{"formula": "LiCrSiO4", "sg": "Imma", "xc": "r²SCAN+U", "conventional cell volume (Z = 4) [Å³]": 256.8, "volume per atom [Å³]": 9.170}
{"formula": "B2 MgSc", "xc": "BEEF-vdW", "unit cell volume [Å³]": 46.52, "number of formula units Z": 1}
{"formula": "Os3RuSe8", "sg": "R-3", "xc": "PBEsol", "unit-cell volume (hexagonal axes, Z = 3) [Å³]": 628.1}
{"formula": "InAl3NAs3", "sg": "Pmm2, No. 25", "xc": "PET-OMAD-S (machine-learned potential)", "unit cell volume [Å³]": 164.0, "number of atoms in the cell": 8}
{"formula": "Ni2Ge", "sg": "P63/mmc, No. 194", "xc": "PBE", "unit-cell volume (Z = 2) [Å³]": 71.72}
{"formula": "BaZrO3", "sg": "I4/mcm", "xc": "r²SCAN-L", "volume of the conventional unit cell [Å³]": 297.5, "number of atoms in the cell": 20}
{"formula": "TiZnGa2", "sg": "P4/mmm", "xc": "PBEsol", "cell volume V [Å³]": 58.42, "number of atoms in the cell": 4}
{"formula": "orthorhombic CrVO4", "xc": "MACE-MPA-0 (machine-learned potential)", "unit cell volume [Å³]": 296.8, "number of atoms in the cell": 24, "volume per atom [Å³]": 12.37}